Na2Mn2Cl3F3 (R32) by r2SCAN+U -> magnetization M 0.0 μ_B/atom
nickel phosphorus trisulfide (C2/m) by BLYP (remark: it relaxed far from the starting structure; in its own antiferromagnetic order) -> magnetization M 0.0 μ_B/atom
CoB2O4 (C2/c), spins up-up-down-down by DFT (LDA) -> magnetization M 0.0 μ_B/atom
Al₂Fe₃Mn (Cmmm) by DFT (r2SCAN) -> magnetization M 1.7 μ_B/atom
PuBr₂F₄ (P-1) by r2SCAN+rVV10 -> magnetization M 0.6 μ_B/atom
lead fluorosilicate (R-3m) by r2SCAN+rVV10 -> magnetization M 0.0 μ_B/atom
SnZnTi₄ (Pmmn) by DFT (r2SCAN) -> magnetization M 0.0 μ_B/atom
RuTa₂Si (P4₂/n) by DFT (r2SCAN) -> magnetization M 0.0 μ_B/atom